Computed values

DFT-r2SCAN gives monoclinic AcO8RbTe2 in C2/m, no. 12 a closest Te–O contact distance of 1.83 Å, a closest Ac–O contact distance of 2.45 Å and a closest Rb–O contact distance of 2.85 Å. DFT-r2SCAN predicts that Ca3In2 in C2/c has a product of resistivity and electron mean free path along the least favourable axis of 34.7 ×10⁻¹⁶ Ω m². r2SCAN with spin–orbit coupling gives monoclinic FeRbSSe in C2/m, no. 12 an anisotropy constant K of 0.63 MJ/m³ and an anisotropy energy E_ani of 0.43 meV per magnetic atom. DFT-r2SCAN predicts that orthorhombic Sc-Rh-Sn compound ScRh2Sn2 in Pmmn, no. 59 has a density of states at the Fermi level of 0.31 per eV per atom. DFT-r2SCAN predicts that Sr2Ag2Ge in C2/m has a Re ε_r at 633 nm wavelength of -2.7 and an Im(ε) at 633 nm of 14. r2SCAN+rVV10 predicts that amorphous 57.5Al2O3·25.2SiO2·17.3ZrO2 (remark: a learned potential made the glass) has a minimum thermal conductivity at 300 K (Cahill-Pohl model) of 1.3 W/(m·K), a high-temperature amorphous limit of thermal conductivity (Cahill–Pohl) of 1.6 W/(m·K), a compressional wave velocity of 7.20 km s⁻¹ and a v_T of 3.94 km s⁻¹. DFT-r2SCAN gives Th(HSO4)2(SO4) in P-1 a frequency of the highest polar LO mode of 3561 cm⁻¹. r2SCAN, harmonic gives orthorhombic Ga24N26O4Zn7 in Imm2, no. 44 a r2SCAN frequency of the lowest optical mode at Γ (negative values denote imaginary frequencies) of 48 cm⁻¹, a largest vibrational wavenumber at the Brillouin-zone centre (r2SCAN, LO shift omitted) of 795 cm⁻¹, a DFT (r2SCAN) frequency of the lowest-lying period-doubling lattice mode (imaginary taken as negative) of 4 cm⁻¹, a frequency of the leading phonon instability in r²SCAN (negative, 0 if no mode is unstable) of 0 cm⁻¹, an ω_max (r2SCAN) of 800 cm⁻¹ and a phonon DOS centroid (r2SCAN) of 397 cm⁻¹. MACE-MPA-0 (machine-learned potential) predicts that SrCaMg4As2P2 in Cmmm has a largest normal-mode wavenumber at the simulation cell's Brillouin-zone center of 329.8 cm⁻¹. DFT-r2SCAN gives HfMn4Al8 in I4/mmm a N(E_F) including spin-orbit coupling of 0.47 per eV per atom and a cohesive energy per atom with spin-orbit coupling (SOC) of 3.98 eV/atom. DFT-r2SCAN predicts that trigonal Li2PuF6 (lithium plutonium fluoride) in P-31m, no. 162 has a 300 K effective density of valence-band states N_V of 7.5e+20 cm^-3, an energy separation to the next valence band of the same spin of 0.21 eV and a magnitude of the VBM offset between spin channels of 2.40 eV. PBEsol+DMFT predicts that columbite-type MgNb2O6 has a largest lasting magnetic moment of any d shell in the paramagnetic regime of 0.041 μ_B and a maximum instantaneous local moment of a d shell of 1.356 μ_B.